First-principles data

C1 Fe1 Mo1 Si2 Y2 (Cm, No. 8) by PET-OMat-S (machine-learned potential) → cell volume V (14 atoms) 230.8 Å³
Bi1 Sb1 Sr1 (P2_1/m, No. 11) by r2SCAN → cell volume V 202.7 Å³, number of atoms in the cell 6
Cd1 Mg2 Se4 Sn1 (C2/m, No. 12) by PET-OMat-S+D3(BJ) (machine-learned potential) → cell volume V (16 atoms) 358.7 Å³, volume per atom 22.42 Å³
Cl3 In1 K2 (Immm, No. 71) by MACE-MPA-0 (machine-learned potential) → cell volume V 404.3 Å³, number of formula units Z 2
Ge1 Na2 Pb1 Te4 (I-42m, No. 121) by r2SCAN → cell volume V 504.3 Å³, number of atoms in the cell 16
BaPtSnGe2 (I4mm) by PBEsol → cell volume V 229.0 Å³, number of formula units Z 2
Al2 As2 Ga3 Sb3 (Imm2, No. 44) by PBE+D3 → cell volume V 542.3 Å³, number of formula units Z 2
Ba1 O6 Sr1 Zr2 (Cmmm, No. 65) by PBEsol → cell volume V (20 atoms) 284.9 Å³